Calculated properties

Calculations on Li2S2 (Pnma) with r2SCAN yield a net moment of 0.00 μB/formula unit. With r²SCANh, we obtain for monoclinic Mg16Ta7NbN24 (Pm, No. 6) a magnetic moment of 0.00 μB/formula unit. Calculations on monoclinic AgCuFe2Te4 (Pm, No. 6) with r2SCAN yield a magnetic moment of 0.00 μB/formula unit. Calculations on KFe2As2 (I4/mmm) with PBE (remark: other calculations of this phase find no net moment) yield a total magnetic moment per formula unit of 1.55 μB. Calculations on Ti2GaN MAX phase with r2SCAN yield a net moment per formula unit of 0.00 μB. Calculations on tetragonal HfCrIr6 (P4/mmm, No. 123) with PBEsol (remark: another spin order may be lower) yield a magnetic moment of 0.50 μB per formula unit. With PBE, we obtain for Ta3Nb2ReRu4 (R-3m) a net magnetic moment per f.u. of 0.00 Bohr magnetons. Calculations on L10 FeNi with WC yield a magnetic moment of 3.12 μB/formula unit. Calculations on cubic Tm3PbB (Pm-3m, No. 221) with HSE06 (remark: another spin order may be lower) yield a total magnetic moment of 6.03 μB per formula unit. With r2SCAN, we obtain for tetragonal EuTaO2N (P4/mmm, No. 123) a net magnetic moment of 0.00 μB per formula unit. Calculations on tetragonal CuAlSn2P4 (I-4, No. 82) with HSE06 yield a total spin moment per formula unit of 0.00 μB. Calculations on Li8La4TiNb7O28 (Cm) with r2SCAN yield a net moment per formula unit of 0.00 μB. Calculations on cubic Zn3MnVN4 (P-43m, No. 215) with r2SCAN (remark: the magnetic order is undecided) yield a magnetic moment of 0.00 μB per formula unit. With LDA, we obtain for tetragonal Mn2NiAl3 (P4/mmm, No. 123) (remark: other calculations of this phase find no net moment) a magnetic moment of 4.00 μB/formula unit. Calculations on tetragonal Ta4VRu3 (P4/mmm, No. 123) with r²SCAN+rVV10 yield a magnetic moment of 0.00 μB per formula unit. With r²SCAN+rVV10, we obtain for monoclinic Zn(N3)2 (P21/c, No. 14) a net magnetic moment of 0.00 μB per formula unit. With r²SCAN+rVV10, we obtain for trigonal Tl2Sb4O9 (P3, No. 143) a total spin moment of 0.00 μB per formula unit. With r2SCAN, we obtain for tetragonal LaPd2O4 (I41/a, No. 88) (remark: the magnetic order is undecided) a total magnetic moment of 0.46 μB per formula unit. Calculations on cubic CdO2 with HSE06 yield a magnetic moment of 0.00 μB per formula unit. With r²SCAN+rVV10, we obtain for hexagonal Li2Sr2SbP (P-6m2, No. 187) a total magnetic moment of 0.00 μB per formula unit. Calculations on Cs2Cu3Au3S4 (P-3m1) with r²SCAN+rVV10 yield a total spin moment per formula unit of 0.00 μB. Calculations on Ag3InHfO5 (Cc) with r2SCAN yield a total magnetic moment of 0.00 μB/formula unit. Calculations on tetragonal Sc2MnCuC (P4/mmm, No. 123) with HSE03 (remark: not the ground state) yield a magnetic moment of 2.96 μB/formula unit. Calculations on tetragonal Sc2V2GeSi (P4mm, No. 99) with r2SCAN (remark: another spin order may be lower) yield a total magnetic moment per formula unit of 1.11 μB.